First-principles data

Eu₄As₂O (#139), (101) surface, outermost layer half a layer of EuO, subsurface Eu
functional: r²SCAN+rVV10
surface energy: 0.83 J/m²

In₃Fe₃Si₂ (#2), (111̄) surface
functional: DFT-r2SCAN
remark: perhaps lowered by a distortion
surface energy: 0.92 J/m²

melilite-type CoSr₂Ge₂O₇, (100) surface, outermost layer O, subsurface Sr
functional: r²SCAN+U
surface energy: 1.17 J/m²

RaBa3O4 (Pm-3m), (100) surface
functional: DFT-r2SCAN
surface energy: 0.37 J/m²

VInCl₃ (#185), (213̄0) surface
functional: r²SCAN+rVV10
surface energy: 0.21 J/m²

RhMg₂B₆ (#55), (041) surface
functional: DFT-r2SCAN
surface energy: 1.96 J/m²

GaPd₅As (#123), (001) surface, outermost layer half a layer of As, subsurface 2 Pd
functional: DFT-r2SCAN
surface energy: 1.53 J/m²

IrGeP (#31), (010) surface, 10.8 Å thick film
functional: DFT-PBEsol
surface energy: 2.28 J/m²

La15AuO24 (I4/m), (101) surface
functional: DFT-r2SCAN
surface energy: 1.00 J/m²

GaSe (#58), (110) surface
functional: r²SCAN+rVV10
surface energy: 0.40 J/m²

ZnCaSi (#194), (101̄0) surface, outermost layer half a layer of Ca, subsurface ZnSi
functional: DFT-r2SCAN
surface energy: 1.38 J/m²

chalcopyrite ZnSiAs₂, (100) surface
functional: r²SCAN+rVV10
surface energy: 1.05 J/m²

Ga₄CuNi₂Y (#166), (101̄0) surface, 3.5 Å thick film
functional: DFT-PBEsol
remark: doubtful: the cells may differ in a second way, such as a distortion that only some of them made, so their differences needn't come from the stated change
surface energy: 1.57 J/m²

Pt₆Ba₂GeAs (#166), (112̄0) surface, 10.0 Å thick film
functional: DFT-PBEsol
surface energy: 0.96 J/m²

ZrY₅N₆ (#194), (0001) surface
functional: DFT-r2SCAN
surface energy: 2.36 J/m²

BeGeAs2 (I-42d), (001) surface, ending in half a plane of As over BeGe
functional: DFT-r2SCAN
surface energy: 1.07 J/m²

MnRhCoGa (F-43m), (110) surface, 6.2 Å film
functional: MACE-MPA-0 (machine-learned potential)
surface energy: 1.81 J/m²

VK₂Br₆ (#12), (001) surface, 5.9 Å thick film
functional: DFT-r2SCAN
surface energy: 0.08 J/m²

ZrRh3Ge2 (P63/mmc), (10-10) surface, 11.0 Å film
functional: DFT-HSE06
remark: doubtful: it includes the strain energy of another functional's geometry
surface energy: 2.08 J/m²

CuMn₂ (#71), (110) surface
functional: DFT-r2SCAN
surface energy: 1.64 J/m²

HfTlSe₂Cl (#11), (010) surface, 11.3 Å thick film
functional: PET-MAD-S 1.6 (machine-learned potential)
surface energy: 0.37 J/m²

In₄Zn₂Sr₃ (#12), (100) surface, outermost layer half a layer of Sr, subsurface In
functional: DFT-r2SCAN
surface energy: 0.64 J/m²

HfCa₄N₄ (#2), (22̄1) surface, outermost layer HfCa4N4, subsurface HfCa4N4
functional: DFT-r2SCAN
surface energy: 1.51 J/m²

MnRb₃H₅ (#140), (100) surface, outermost layer Rb, subsurface 2 H
functional: DFT-r2SCAN
surface energy: 0.22 J/m²

SrBi2O6 (P-31m), (10-12) surface
functional: r²SCAN+rVV10
surface energy: 1.19 J/m²

Zn₃Ni₂Ca (#191), (101̄0) surface, ISPIN = 1
functional: DFT-r2SCAN
surface energy: 1.29 J/m²

Al2GeTe (I-42d), (101) surface, ending in half a plane of Al over Te
functional: r²SCAN+rVV10
surface energy: 0.92 J/m²

Al₃ZnZr₂ (#166), (123̄2) surface
functional: DFT-r2SCAN
surface energy: 1.95 J/m²

AlNi₄ (#87), (001) surface, 7.1 Å thick film
functional: DFT-r2SCAN
surface energy: 2.51 J/m²

Ta2Co (I4/mcm), (100) surface, no spin
functional: DFT-r2SCAN
surface energy: 3.06 J/m²

CaGeO₃ wollastonite (#2), (001) surface
functional: DFT-r2SCAN
remark: perhaps lowered by a distortion
surface energy: 0.70 J/m²

In₂BaO₄ (#14), (001) surface, outermost layer O, subsurface BaIn₂O₂
functional: DFT-r2SCAN
surface energy: 1.12 J/m²